Computed values

Q: What does r2SCAN give for orthorhombic HfO3Sr (space group Cmcm)?
A: The unit cell volume is 543.6 Å³ and the number of formula units Z is 8.

Q: What does MACE-MPA-0 (machine-learned potential) give for CsCl-type OsTi?
A: The unit cell volume (2 atoms) is 29.53 Å³.

Task: estimate the r2SCAN result for Sc2Pd4Zn3 (space group C2/m).
Answer: unit cell volume (18 atoms) 280.2 Å³ and volume per atom 15.57 Å³

Q: What does r2SCAN give for orthorhombic AlCuSeTe (space group I212121)?
A: The unit cell volume is 391.0 Å³ and the number of formula units Z is 4.